Calculated properties

| Formula | Symmetry | System | Method | Remark | Result |
|---|---|---|---|---|---|
| Ni2Rh3Pt | C2/m | - | r2SCAN + spin-orbit coupling | - | magnetocrystalline anisotropy energy per unit volume 1.79 MJ/m³; magnetic anisotropy energy (MAE) 0.18 meV per magnetic atom; magnetic anisotropy field HK 7.3 T; κ (magnetic hardness) 2.44; upper limit of the energy product 76 kJ/m³; net spin magnetization 0.62 T |
| FeAs3O9 | Cc | - | r2SCAN+U | - | rate of change of the band gap with pressure 12.8 meV/GPa; calculated band gap volume deformation potential -0.59 eV; calculated logarithmic volume derivative of the minimum direct bandgap -0.75 eV; relative change in magnetic moment per unit volumetric strain, (dM/M)/(dV/V) -0.01; bulk modulus B 46.3 GPa |
| Mg2OSe | Pmmn | - | Boltzmann equation in r2SCAN | - | fraction of the phonon thermal conductivity carried by interband tunneling at 300 K (r2SCAN BTE) 4.49 %; lattice thermal conductivity anisotropy ratio κ_max/κ_min at 300 K (BTE, r2SCAN) 1.98; lowest directional κL at 300 K (r2SCAN, phonon BTE) 5.61 W/(m·K); mean phonon Γ/ω at 300 K (r2SCAN BTE) 2.00 %; r2SCAN direction-averaged lattice thermal conductivity κL at 300 K 7.7 W/(m·K) |
| HfNb2 | Cmcm | - | PET-MAD-S 1.6 (machine-learned potential) | - | lowest Γ-point phonon frequency excluding acoustic modes (imaginary reported as negative) 62.30 cm⁻¹ |
| Pt2SiS6 | C2/m | - | Boltzmann equation in r2SCAN+rVV10 | - | fraction of the phonon thermal conductivity carried by interband tunneling at 300 K (r2SCAN BTE) 0.28 %; lattice thermal conductivity anisotropy ratio κ_max/κ_min at 300 K (BTE, r2SCAN) 30.76; lowest directional κL at 300 K (r2SCAN, phonon BTE) 2.07 W/(m·K); mean phonon Γ/ω at 300 K (r2SCAN BTE) 0.46 %; direction-averaged lattice thermal conductivity κL at 300 K from dispersion-corrected r2SCAN 36.1 W/(m·K) |
| CoMgSb | F-43m | - | DFT (r2SCAN) | - | heat of formation -0.11 eV/atom |
| SrTm2O4 | Pnma | - | DFT (r2SCAN) | - | αe 2.57; Eb (electron polaron) 173 meV; polaronic electron mass 1.2 m₀; hole polaron coupling constant (Froehlich alpha) 4.52; binding energy of the hole polaron 314 meV; average LO phonon energy 65 meV |
| MgNbRuAl | F-43m | (110) face, film 13.3 angstroms in thickness | TASK | - | calculated band-gap energy 0.00 eV |
| Ta3SBr7 | Cm | - | r2SCAN+rVV10 | - | largest phonon frequency in the Brillouin zone 424 cm⁻¹; highest Γ-point LO phonon wavenumber 424 cm⁻¹; first moment of the normalized phonon density of states 160 cm⁻¹; Debye temperature θD from the average phonon frequency 308 K; widest gap in the phonon density of states 88 cm⁻¹; ZPVE 29.8 meV/atom |
| RhCu5Au6 | Immm | - | DFT (r2SCAN) | - | resistivity–mean free path product along the worst axis 12.0 ×10⁻¹⁶ Ω m² |
| In4SnTe7 | Pmn2_1 | (210) face | r2SCAN+rVV10 | - | surface energy 0.35 J/m^2 |
| CuSbOS | P4/nmm | - | DFT (r2SCAN) | - | mean Cu Bader volume 11.8 Å3; mean Sb Bader volume 16.6 Å3; mean O Bader volume 11.7 Å3; mean S Bader volume 20.6 Å3 |
| YOI/PtSeS vdW heterojunction | - | - | r2SCAN+rVV10 | - | interfacial binding energy (Eb) 12.2 meV/Å^2; interlayer spacing 3.60 Å; interfacial dipole step ΔV -0.146 eV |
| CoxMg1−xCrO4 (x = 0.5) | Cmcm | substitutionally disordered alloy | r2SCAN+U | - | mean separation between nearest-neighbor cobalt and oxygen atoms 2.08 Å; mean separation between nearest-neighbor magnesium and oxygen atoms 2.09 Å |
| TeSe2 | R-3m | under biaxial strain of +3% in the (0001) plane, other dimensions fixed | LDA (VWN) | - | calculated band-gap energy 0.00 eV |
| MnIn31O32 | I4mm | - | DFT (r2SCAN) | - | bulk modulus B0 93 GPa |
| NiTeI2 | P21/m | - | r2SCAN+U+rVV10 | - | theoretical density 5.55 g/cm³; DFT+SOC formation energy -0.065 eV/atom |
| Cu2ZnO4 | I4_1/a | temperature: 300 K | DFT (r2SCAN) | - | κph 9.0 W/(m·K); monoisotopic lattice thermal conductivity 9.1 W/(m·K); lattice thermal conductivity at a grain size of 100 nm 5.6 W/(m·K); lattice thermal diffusivity (D_lat) 2.9 mm²/s; heat capacity at constant volume (Cv) 3.11 MJ/(m³ K); heat-capacity-weighted anharmonic phonon linewidth as a percentage of frequency 1.3 |
| Pd5Cu4 | I4/mmm | - | DFT (r2SCAN) | - | volume 13.5 Å^3/atom |
| Ca2Au4ZnSn3 | P-4m2 | - | DFT (r2SCAN) | - | average imaginary part of the interband relative permittivity (800–2500 nm) 29 |
| NaLi2AsF6 | R3 | - | DFT (r2SCAN) | - | volume 11.6 Å^3/atom |
| Cr3Si-type Nb3Pt | - | - | MACE-MPA-0 (machine-learned potential) | - | polycrystalline longitudinal elastic wave velocity vl 5.355 km s⁻¹; transverse wave speed cT in a polycrystalline solid 2.844 km s⁻¹; θD^el 364.3 K |
| α-FeSi2 on BP(001) | - | - | r2SCAN with HSE06 band edges | this method failed a lab check: a barrier's change between two contacts on one III–V crystal; this method failed a lab check: a barrier's change between two nitrides or other such compounds on Si or Ge | n-SBH 1.34 eV; p-SBH 0.603 eV |
| Lu4Te3SeS3 | C2 | - | DFT-PBEsol | - | volume 25.6 Å^3/atom |
| YAuAl3 | I4mm | - | DFT (r2SCAN) | - | shear modulus 44.0 GPa; E-modulus 115 GPa; Poisson's ratio (μ) 0.31; theoretical density 6.27 g/cm³; bulk modulus B 98.3 GPa; universal elastic anisotropy (AU) 0.72 |
| ordered Sc5Ge1.5Si1.5 | P-62m | - | DFT (r2SCAN) | - | Tc assuming an effective Coulomb repulsion μ* of 0.10 0.00 K; Tc assuming an effective Coulomb repulsion μ* of 0.16 0.00 K |
| Ga2Se2S | Cc | - | r2SCAN + spin-orbit coupling | - | S (undoped, highest-σ direction, 900 K) -512 uV/K; Seebeck coefficient S of the undoped material at 900 K along the axis of second-highest conductivity -767 uV/K; undoped Seebeck coefficient along the third-best conducting direction at 900 K -876 uV/K |
| a-Hf0.7Dy0.3O1.85/4H-SiC | - | - | dielectric-dependent PBE0 | a learned potential made the glass; 4f levels left out | calculated insulator bandgap Eg 6.099 eV |
| V2MoCr | P4/mmm | - | DFT (r2SCAN) | - | imaginary part of the interband dielectric function at 3 eV 26; imaginary part of the interband dielectric function at 5 eV 12 |
| Ba2YbSbO6 | Fm-3m | - | DFT (r2SCAN) | - | Vzz(Ba) -0.098 ×10²¹ V/m²; Ba-site field-gradient asymmetry parameter 0.00; absolute value of the nuclear quadrupole coupling constant of barium 0.562 MHz; Ba NQR frequency ν_NQR (highest line) 0.281 MHz; Vzz(Sb) -0.087 ×10²¹ V/m²; Sb-site field-gradient asymmetry parameter 0.00 |
| CaP2S6 | C2/c | temperature: 600 K | DFT (r2SCAN) | - | third-order force as a percentage of the second-order force for classical thermal displacements 24; four-phonon percentage of the total scattering rate of heat-carrying phonons 26; percentage contribution of tunneling to thermal conductivity 43 |
| Lu2In | P63/mmc | - | DFT (r2SCAN) | - | net magnetization 0.060 T; P(EF) 36 % |